Calculated properties

We ran r²SCAN shifted to the HSE06 gap on CsBaZnF6 in Imma, No. 74 and found that its theoretical absorption onset energy minus bandgap is 0.13 eV, its direct absorption onset at α = 10 μm⁻¹ is 2.31 eV, its linear absorption coefficient (direct transitions, 589 nm) is 0.46 per μm and its theoretical maximum power conversion efficiency of a 0.5 μm thick solar cell from direct absorption is 20.3 %.